DFT results

compound; symmetry; system; theory; remark; result
Cu2CdO4; I41/a; -; r²SCAN; -; single-crystal elastic constant C16 19.1 GPa
Y4AgAl3; -; (110)-oriented film, ~10 Å thick, outermost Al replaced by In; HSE; -; mean density of states in a window of roughly ±0.2 eV centred on E_F 0.529 states/eV per atom
LiInMo3O8; P3m1; In on the Mo site; r2SCAN with HSE06 band edges; further charges may be stable; "unpaired electron count at charge +1 0.00; unpaired electron count at charge 0 1; unpaired electron count at charge -1 0.00"
SrNp2S5; P21/c; -; r²SCAN; -; "electric field gradient (EFG) V_zz at strontium nuclei 3.91 ×10²¹ V/m²; EFG asymmetry parameter η at the Sr site 0.40; Sr quadrupolar coupling constant C_Q (absolute value) 28.9 MHz; highest zero-field quadrupole resonance frequency of the Sr nuclei 4.75 MHz"
Cu3MoO3F3; R3; -; r²SCAN; -; "first-neighbor distance r(Mo–O) 1.82 Å; first-neighbor distance r(Cu–O) 1.93 Å; first-neighbor distance r(Cu–F) 2.02 Å"
HfVSe4; C2/m; -; r2SCAN+rVV10; metallic, and in good metals electrons carry most of the heat; "B/G ratio 1.68; speed of longitudinal sound waves 3.12 km/s; transverse sound velocity 1.80 km/s; Debye-averaged speed of sound 2.00 km/s; Θ_D 210 K; minimum phonon thermal conductivity 0.46 W/m-K"
RbIO3 (rubidium iodate); Pmn21; constrained to the CsIO3 lattice; r²SCAN; without LO-TO splitting; highest-frequency Γ mode without LO–TO splitting 795 cm⁻¹
Ti3InB4; Pmmm; -; HSE; without LO-TO splitting; highest-frequency Γ mode without LO–TO splitting 905 cm⁻¹
Ag2Al13; P-1; -; r²SCAN; -; "single-crystal elastic constant C45 -2.2 GPa; single-crystal elastic constant C46 -1.5 GPa; single-crystal elastic constant C56 0.8 GPa"
CsNaAg2Po2; P-3m1; -; r2SCAN+rVV10; -; "Na quadrupolar coupling constant C_Q (absolute value) 0.753 MHz; highest zero-field quadrupole resonance frequency of the Na nuclei 0.376 MHz; electric field gradient (EFG) V_zz at silver nuclei 4.16 ×10²¹ V/m²; EFG asymmetry parameter η at the Ag site 0.00; electric field gradient (EFG) V_zz at polonium nuclei -26.8 ×10²¹ V/m²; EFG asymmetry parameter η at the Po site 0.00"
Ti6AlSb2; P-62m; -; r2SCAN-L; -; mean density of states in a window of roughly ±0.2 eV centred on E_F 0.475 states/eV per atom
Hf4Mn2Fe3Co3; P-1; -; MACE-MPA-0 (machine-learned potential); -; "speed of sound (shear waves, polycrystal) 2.399 km/s; Debye temperature Θ_D from the average sound velocity 331.5 K"
Bi2ReO6; Aea2; -; r²SCAN; -; V/N 13.3 Å³ per atom
ScBe13; Fm-3c; -; r²SCAN; -; "ε_1 at 633 nm 4.5; ε″(633 nm) 19"
La2MnPt3Si4; P-4m2; (112) surface, ending in Pt over Si; r²SCAN; -; direction-averaged surface stress (tensile positive) 1.3 N/m
SrZn2As2; P-3m1; interstitial As; r2SCAN with HSE06 band edges; further charges may be stable; "ZPL position for hole capture by a center of charge 0 0.61 eV; relaxation energy E_rel (hole capture, initial charge 0) 0.48 eV; average phonon energy for hole capture in charge state 0 15 meV; lower bound on the Huang–Rhys factor S for hole capture in charge state 0 31.8; classical hole capture barrier (q = 0) 0.01 eV"
Mg2RhSn2; C2/m; -; r²SCAN; -; "ε″ (interband, 0.5 eV) 78; ε″ (interband, 0.75 eV) 43; ε″ (interband, 1 eV) 28; ε″ (interband, 1.25 eV) 22; ε″ (interband, 1.5 eV) 20; ε″ (interband, 2 eV) 15"
Ba4Mo3O10; I4/mmm; -; r²SCAN; -; net magnetization 0.00 Bohr magnetons per atom
Zr3NiIr2Ga2Al; Amm2; -; r²SCAN; -; "shear modulus of elasticity 67.0 GPa; Young's modulus (Y) 177 GPa; Poisson's ratio 0.32; crystallographic density D_x 9.76 g cm⁻³; bulk modulus under hydrostatic loading 168 GPa; universal anisotropy index A^U 1.7"
pyrite-type copper disulfide; -; -; r2SCAN+rVV10; -; "ε_1 at 633 nm 0.74; ε″(633 nm) 1.2"
RuRh6Zn; P4/mmm; -; r²SCAN; -; "number of electrons in occupied 4d states per Ru atom 7.1; centre of gravity of the occupied Ru 4d states with respect to the Fermi energy -3.20 eV; number of electrons in occupied 4d states per Rh atom 8.2; centre of gravity of the occupied Rh 4d states with respect to the Fermi energy -2.91 eV; number of electrons in occupied 3d states per Zn atom 10; centre of gravity of the occupied Zn 3d states with respect to the Fermi energy -6.99 eV"
YPSe3S; P-1; Mg atom occupying an Y lattice site; r2SCAN+rVV10 with HSE06 band edges; further charges may be stable; "(0/-1) charge transition level above the VBM 0.85 eV; (0/-1) charge transition level below the CBM 1.29 eV"
Mn2Pt9In; P4/mmm; -; r²SCAN; -; "number of electrons in occupied 5p states per In atom 2.1; centre of gravity of the occupied In 5p states with respect to the Fermi energy -4.79 eV"
ScPd9Ga2; P4/mmm; -; r²SCAN; -; "C_abs/V of a small sphere in water (400–700 nm) 12 μm²/μm³; C_abs/V of a small sphere in water (700–1350 nm) 4.6 μm²/μm³"